compound	symmetry	functional	molar heat capacity at constant volume at 50 K [J/(mol K)]	molar heat capacity at constant volume at 100 K [J/(mol K)]	molar heat capacity at constant volume at 200 K [J/(mol K)]	molar heat capacity at constant volume at 298 K [J/(mol K)]	molar heat capacity at constant volume at 600 K [J/(mol K)]	molar heat capacity at constant volume at 1000 K [J/(mol K)]	lab value
Ca5Bi3F	I4/mcm	r2SCAN+rVV10	92.7	161.1	203.4	214.2	222.3	223.2	-
Ba<sub>3</sub>Zr<sub>2</sub>S<sub>7</sub>	P4<sub>2</sub>/mnm	r2SCAN+rVV10	107	194	259	280	294	298	-
NaBiO<sub>2</sub>	C2/c	r²SCAN	24.8	50.0	76.4	86.8	96.0	98.4	-
SrAl2Si2	P-3m1	r²SCAN	21.5	58.0	97.0	110.5	121.0	123.5	-
NaTlNiF<sub>6</sub>	P-31c	r2SCAN+U	44.1	100.8	169.2	195.3	216.9	221.4	-
praseodymium orthotantalate (PrTaO<sub>4</sub>)	P2<sub>1</sub>/c	r²SCAN	21.6	51.6	94.2	116.4	139.2	145.8	-
Ca2BiHfO6	R3, rhombohedral	r²SCAN	33	93	173	208	237	245	-
YBiV<sub>2</sub>O<sub>8</sub>	I-4m2	r²SCAN	44	110	187	227	274	289	-
Ba<sub>4</sub>ZrSe<sub>6</sub>	R-3c	r2SCAN+rVV10	132	219	258	267	273	274	-
RbGeIO<sub>6</sub>	P312	r²SCAN	33.3	68.4	125.1	162.9	204.3	216.9	-
GdRe4Si2	Pnnm	r²SCAN	41.3	95.9	141.4	157.5	170.1	172.9	-
ordered Sn<sub>0.5</sub>Ge<sub>0.5</sub>	F-43m	r²SCAN	8.8	16.7	22.2	23.6	24.6	24.8	-
chalcopyrite BeSnAs<sub>2</sub>	I-42d	r²SCAN	24.0	50.8	76.4	87.2	96.0	98.4	-
sodium iron double molybdate (NaFeMo<sub>2</sub>O<sub>8</sub>)	C2/c	r2SCAN+U	48	113	187	226	272	289	-
L12 TiAl3	Pm-3m	r²SCAN	6.8	36.8	74.8	87.2	96.4	98.4	TiAl3 (I4/mmm): heat capacity 98.38 J/(mol K) (298 K)
CuPt-type In<sub>0.5</sub>Ga<sub>0.5</sub>P	-	r²SCAN	12.0	24.6	39.0	44.4	48.4	49.4	-
ordered SiSe<sub>0.5</sub>S<sub>1.5</sub>	Cm	r2SCAN+rVV10	18.3	33.3	52.2	61.8	71.1	73.5	-
potassium nonahydridorhenate (K<sub>2</sub>ReH<sub>9</sub>)	P-62m	r²SCAN	44	72	103	133	202	248	-
SrAc<sub>2</sub>H<sub>4</sub>S<sub>2</sub>	I4/mmm	r²SCAN	46.8	88.2	125.1	152.1	197.1	213.3	-
VSiO(PO<sub>4</sub>)<sub>2</sub>	P4/ncc	r2SCAN+U	27	74	150	199	272	303	-
LaFe<sub>2</sub>P<sub>2</sub>	I4/mmm	r²SCAN	27.5	63.5	100.0	112.0	121.5	123.5	-
cubic perovskite cesium magnesium fluoride (CsMgF3)	-	r²SCAN	20.5	58.5	99.0	111.5	121.5	123.5	-
KPdPS<sub>4</sub>	P4<sub>2</sub>/mnm	r2SCAN+rVV10	49.7	89.6	133.0	151.2	168.0	172.2	-
CaHf(SO4)3	R3c	r²SCAN	70	136	218	274	360	398	-
Ba<sub>2</sub>FeScO<sub>6</sub>	Fm-3m	r2SCAN+U	29	87	168	205	237	245	-
ErFe2B2	I4/mmm, tetragonal	r²SCAN	16.0	44.0	82.5	101.0	118.0	122.0	-
LaSn	Cmcm	r²SCAN	26.8	42.0	47.6	48.8	49.6	49.8	-
SrMg<sub>2</sub>Ga<sub>2</sub>N<sub>4</sub>	Cm	r²SCAN	22.5	67.5	134.1	171.0	207.9	217.8	-
zirconium(IV) nitride (Zr<sub>3</sub>N<sub>4</sub>)	Fd-3m	r²SCAN	17.5	51.1	105.0	133.7	161.7	170.1	-
C<sub>7</sub>H<sub>2</sub>NBr<sub>2</sub>Cl	P2<sub>1</sub>/m	r2SCAN+rVV10	53	90	138	173	240	280	-
CaPtSn	Pnma	r²SCAN	30.6	56.1	69.3	72.3	74.1	74.7	-
Mg3B7O13F	R3c	r²SCAN	14	77	211	314	480	550	-